tin diselenide (R-3m) was studied in r2SCAN+D3(BJ), where its unit-cell volume (hexagonal axes, Z = 6) equals 473.0 Å³. Within r²SCAN, CuBiZrS4 (Imma) is found to have a conventional cell volume of 624.8 Å³, a number of atoms in the cell of 28 and a volume per atom of 22.31 Å³. Within r2SCANh, SrBi4Ta2O11Te (Pmc2_1) is found to have a volume of the conventional unit cell (38 atoms) of 588.6 Å³. Within r2SCAN+U, Mn5Fe4O12 (P-1) is found to have a conventional cell volume (42 atoms) of 468.3 Å³ and a volume per atom of 11.15 Å³.